Calculated properties

HgILi in Cmcm by r2SCAN+rVV10 shifted to the HSE06 gap => na(589 nm) 2.02, refractive index n along [010] at λ = 589 nm 2.30, refractive index along the c axis at 589 nm 2.67
MnSe5Ta in P21/m by BEEF-vdW (remark: not the ground state) => total magnetic moment per atom 0.53 μB/atom
CdV4O9 in P4/n by r2SCAN+U => total magnetic moment per atom 0.00 μB/atom
AlHfOsV in F-43m by r2SCAN => average volume per atom 15.8 Å³/atom
K8Au6O in R-3 by r2SCAN => energy above the convex hull 48 meV/atom, cohesive energy per atom 2.47 eV atom⁻¹, density 5.01 g/cm3, heat of formation with spin-orbit effects included -0.411 eV atom⁻¹
AlCu in Cm by r2SCAN => C11 204 GPa, C12 98.5 GPa, C13 87.2 GPa, C22 187 GPa, C23 92.1 GPa, C33 204 GPa
NiAs-type VP in P63/mmc, (10-10) surface, ending in P over 2 V by r2SCAN => surface relaxation Δz of the outer P atoms (relative to the slab center, outward positive) 0.01 Å
AuBrSe in P-1 by TM => calculated VBM–CBM gap 0.45 eV
Fe4Si3Ti in P4/mmm, hole transport by HSE06 with spin–orbit coupling => S at carrier concentration 1e+18 cm⁻³ and T = 300 K 487 μV K⁻¹, S at carrier concentration 1e+19 cm⁻³ and T = 300 K 298 μV K⁻¹, S at carrier concentration 1e+20 cm⁻³ and T = 300 K 141 μV K⁻¹
CaO7Ti3 in Pnma by r2SCAN => electron effective mass mn* (density of states) 3.7 m₀, 300 K effective density of conduction-band states NC 1.8e+20 cm⁻³, energy offset of the second conduction band from the first 0.00 eV, effective mass (holes) 4.7 m₀, density of states effective mass of holes 7.2 m₀, effective density of states in the valence band at room temperature 4.8e+20 cm⁻³
monoclinic Pd5B2 (100)/rhombohedral Ti5Al2C3 (0001) by r2SCAN+rVV10 => work of separation per unit area 4.33 J m⁻², minimum atom–atom distance between film and substrate 2.53 Å, contact potential difference -0.33 eV
NH4VO(PO4)·H2O in P21 by r2SCAN+U+rVV10 and HSE06 => longitudinal e_max 0.38 C/m2, longitudinal piezoelectric d constant maximised over direction 8.6 pC/N, largest shear component of the piezoelectric strain tensor 19.1 pC/N, absolute value of the hydrostatic piezoelectric charge coefficient 3.7 pC/N, maximum longitudinal g coefficient 144 mV m/N, highest thickness coupling coefficient k_t² 3.3 %